At the r2SCAN+rVV10 and r2SCAN level, Ba2CdAs2 (Cmc21) (remark: signs depend on the cell's orientation) shows an e15 coefficient of -0.07 C/m2, an e24 coefficient of -0.38 C/m2, an e31 coefficient of -0.01 C/m2, an e32 coefficient of -0.43 C/m2 and an e33 coefficient of 0.51 C/m2.
According to r2SCAN, HgBeS2 (Pna21) (remark: signs depend on the cell's orientation) has an e15 coefficient of 0.22 C/m2, an e24 coefficient of 0.25 C/m2, an e31 coefficient of 0.20 C/m2, an e32 coefficient of 0.26 C/m2 and an e33 coefficient of -0.30 C/m2.
At the r2SCAN+rVV10 and r2SCAN level, Ag2MgGeTe4 (I-42m) (remark: signs depend on the cell's orientation) shows an e14 coefficient of -0.07 C/m2 and an e36 coefficient of -0.08 C/m2.
At the r2SCAN level, bismuth indate (R3c) (remark: signs depend on the cell's orientation) shows an e15 coefficient of 2.18 C/m2, an e22 coefficient of 1.91 C/m2, an e31 coefficient of 2.75 C/m2 and an e33 coefficient of 2.01 C/m2.
According to r2SCAN, CuGaSeS (Cc) (remark: signs depend on the cell's orientation) has an e31 coefficient of -0.01 C/m2, an e32 coefficient of 0.01 C/m2, an e33 coefficient of 0.00 C/m2 and an e35 coefficient of 0.01 C/m2.
At the r2SCAN level, GaAl3N4 (Pm) (remark: signs depend on the cell's orientation) shows an e11 coefficient of 1.24 C/m2, an e12 coefficient of -0.55 C/m2, an e13 coefficient of -0.53 C/m2, an e15 coefficient of 0.00 C/m2, an e24 coefficient of -0.01 C/m2 and an e26 coefficient of -0.32 C/m2.
According to r2SCAN, Ca2Al2SiO7 (P21) (remark: signs depend on the cell's orientation) has an e34 coefficient of 0.15 C/m2 and an e36 coefficient of 0.40 C/m2.
At the r2SCAN level, Hf3ZrO8 (P1) (remark: signs depend on the cell's orientation) shows an e11 coefficient of -0.02 C/m2, an e12 coefficient of -0.03 C/m2, an e13 coefficient of 0.07 C/m2, an e14 coefficient of 0.01 C/m2, an e15 coefficient of -0.01 C/m2 and an e16 coefficient of 0.66 C/m2.
At the r2SCAN level, KBa2P5O15 (Pc) (remark: signs depend on the cell's orientation) shows an e31 coefficient of 0.09 C/m2, an e32 coefficient of -0.08 C/m2, an e33 coefficient of -0.31 C/m2 and an e35 coefficient of -0.02 C/m2.
At the r2SCAN level, dizinc titanate (P4322) (remark: signs depend on the cell's orientation) shows an e14 coefficient of -0.03 C/m2.
At the r2SCAN level, Cu2CdGeSe2S2 (C2) (remark: signs depend on the cell's orientation) shows an e34 coefficient of -0.13 C/m2 and an e36 coefficient of -0.13 C/m2.
According to r2SCAN, wülfingite (zinc dihydroxide) (remark: signs depend on the cell's orientation) has an e14 coefficient of -0.27 C/m2, an e25 coefficient of -0.22 C/m2 and an e36 coefficient of -0.16 C/m2.